| compound | space group | method | electron-phonon resistivity at 300 K [micro-ohm cm] |
|---|---|---|---|
| Ta4Nb4Ru | I4/mmm | r2SCAN | 25.0 |